First-principles data

Compound; Symmetry; Method; Theoretical minimum direct energy gap [eV]
Mg2RuO4; #74; r2SCAN meta-GGA; 0.75